With r²SCAN, we obtain for CaNiAl$_{9}$ in No. 194 an intraband plasma frequency Ω$_{p}$ of 4.7 eV, a Fermi-surface rms of the electron group velocity of 0.73 ×10⁶ m/s, a logarithmic moment ω$_{ln}$ of the Eliashberg function of 19 meV, a ħω̄_2 of 26 meV, a λ⟨ω²⟩ of 230 meV² and a median phonon energy weighted by α²F(ω)/ω of 21 meV.